| formula | symmetry | theory | result |
|---|---|---|---|
| O6Sb2Zn | P4_2/mnm, #136 | PBE0 | conventional cell volume (Z = 2) 203.0 Å³; volume per atom 11.28 Å³ |
| rock-salt NTi | - | TPSS | conventional cell volume 76.52 Å³; number of atoms in the cell 8; volume per atom 9.566 Å³ |
| BiI4O12Tl | Cc, #9 | r2SCAN+rVV10 | conventional cell volume (144 atoms) 2314 Å³ |
| FO4Sn2V | P2_1/c, #14 | r2SCAN+rVV10 | conventional cell volume (64 atoms) 857.0 Å³ |